First-principles data

With DFT-PBE, we obtain for Ga₂NP (space group P3m1) a cell volume V (Z = 1) of 64.56 Å³.

Calculations on SiP2O7 (space group P63/m) with DFT-r2SCAN yield a cell volume V of 232.0 Å³ and a number of atoms in the cell of 20.

Calculations on Cr₂OBr₂ (space group Fddd) with r²SCAN+rVV10 yield a volume of the conventional unit cell of 773.6 Å³ and a number of formula units Z of 8.

With DFT-r2SCAN, we obtain for Ca₄Se₃ (space group R-3m) a cell volume (hexagonal axes) of 608.9 Å³ and a number of atoms in the cell of 21.

With DFT (LDA), we obtain for KIrTe2 (space group R-3m) a conventional cell volume (hexagonal axes) of 320.3 Å³, a number of atoms in the cell of 12 and a volume per atom of 26.69 Å³.

Calculations on Mn₂STe (space group R-3m) with DFT-PBE (remark: not the ground state) yield a volume of the conventional unit cell (hexagonal axes) of 231.4 Å³ and a number of atoms in the cell of 12.

Calculations on BaPt (space group P6₃/mmc) with r²SCAN+rVV10 yield a cell volume of 119.8 Å³ and a number of atoms in the cell of 4.

With DFT-PBEsol, we obtain for Rh₂Sn (space group Pnma) a unit cell volume of 185.9 Å³, a number of atoms in the cell of 12 and a volume per atom of 15.49 Å³.